| Crystal | Symmetry | Theory | Result |
|---|---|---|---|
| NpSrLi2Cl8 | #10 | r2SCAN+rVV10 | unit cell volume (Z = 1) 316.0 Å³; volume per atom 26.33 Å³ |
| Mn2SnO4 (manganese orthostannate) | #65 | r2SCAN | cell volume V 177.1 Å³; number of atoms in the cell 14; volume per atom 12.65 Å³ |